* ordered Zr0.25Ti0.75H in Pmmm: DFT (r2SCAN) crystal density 4.64 g/cm3, cohesive energy E_c 4.05 eV atom⁻¹, DOS at E_F 0.483 per eV per atom